## Mn2VSe4 (space group C2/m, monoclinic)
r2SCAN meta-GGA results
single-crystal elastic constant C46: -3.9 GPa

## LiLa3SnS7 (space group P6_3, hexagonal)
r2SCAN meta-GGA results
single-crystal elastic constant C11: 101 GPa
single-crystal elastic constant C12: 34.6 GPa
single-crystal elastic constant C13: 47.9 GPa
single-crystal elastic constant C33: 57.9 GPa
single-crystal elastic constant C44: 36.8 GPa

## ferroelectric CsH2PO4
r2SCAN meta-GGA results
single-crystal elastic constant C11: 82.0 GPa
single-crystal elastic constant C12: 12.7 GPa
single-crystal elastic constant C13: 9.7 GPa
single-crystal elastic constant C22: 32.7 GPa
single-crystal elastic constant C23: 14.1 GPa
single-crystal elastic constant C33: 34.4 GPa

## PtIn8O8 (space group Fm-3m, cubic)
r2SCAN meta-GGA results
single-crystal elastic constant C11: 243 GPa
single-crystal elastic constant C12: 77.1 GPa
single-crystal elastic constant C44: 33.3 GPa

## VCrB2 (space group Amm2, orthorhombic)
r2SCAN meta-GGA results
single-crystal elastic constant C44: 233 GPa
single-crystal elastic constant C55: 232 GPa
single-crystal elastic constant C66: 292 GPa

## SrPd(SO4)2 (space group R-3, rhombohedral)
r2SCAN meta-GGA results
single-crystal elastic constant C11: 124 GPa
single-crystal elastic constant C12: 51.8 GPa
single-crystal elastic constant C13: 47.4 GPa
single-crystal elastic constant C33: 79.9 GPa
single-crystal elastic constant C44: 45.9 GPa
single-crystal elastic constant C14: 12.3 GPa

## Ca2PdPtZn (space group Imm2)
r2SCAN meta-GGA results
single-crystal elastic constant C11: 136 GPa
single-crystal elastic constant C12: 45.8 GPa
single-crystal elastic constant C13: 75.2 GPa
single-crystal elastic constant C22: 109 GPa
single-crystal elastic constant C23: 40.0 GPa
single-crystal elastic constant C33: 149 GPa

## CrNi5Sb (space group P4/mmm, tetragonal)
r2SCAN meta-GGA results
single-crystal elastic constant C11: 211 GPa
single-crystal elastic constant C12: 142 GPa
single-crystal elastic constant C13: 139 GPa
single-crystal elastic constant C33: 254 GPa
single-crystal elastic constant C44: 89.0 GPa
single-crystal elastic constant C66: 114 GPa

## AuGeTeO6 (space group C2/c, monoclinic)
r2SCAN meta-GGA results
single-crystal elastic constant C11: 283 GPa
single-crystal elastic constant C12: 127 GPa
single-crystal elastic constant C13: 64.0 GPa
single-crystal elastic constant C22: 244 GPa
single-crystal elastic constant C23: 51.9 GPa
single-crystal elastic constant C33: 123 GPa

## RbSn2(PO4)3 (space group R-3, rhombohedral)
r2SCAN meta-GGA results
single-crystal elastic constant C11: 107 GPa
single-crystal elastic constant C12: 12.1 GPa
single-crystal elastic constant C13: 44.0 GPa
single-crystal elastic constant C33: 169 GPa
single-crystal elastic constant C44: 69.6 GPa
single-crystal elastic constant C14: -6.4 GPa

## LaCdB5O10 (space group P2_1/c, monoclinic)
r2SCAN meta-GGA results
single-crystal elastic constant C44: 84.2 GPa
single-crystal elastic constant C55: 71.4 GPa
single-crystal elastic constant C66: 77.9 GPa
single-crystal elastic constant C15: 39.3 GPa
single-crystal elastic constant C25: 6.3 GPa
single-crystal elastic constant C35: 5.5 GPa

## Hf2RuPdSb2 (space group I-42d, tetragonal)
r2SCAN meta-GGA results
single-crystal elastic constant C11: 222 GPa
single-crystal elastic constant C12: 108 GPa
single-crystal elastic constant C13: 108 GPa
single-crystal elastic constant C33: 227 GPa
single-crystal elastic constant C44: 71.4 GPa
single-crystal elastic constant C66: 70.1 GPa